r²SCAN+rVV10 run on Hf-Al-Ta-O glass (cation ratio Hf:Al:Ta = 46:29:25) (remark: a learned potential made the glass) finished: electronic contribution to the dielectric constant = 4.03, zero-frequency dielectric constant = 16.2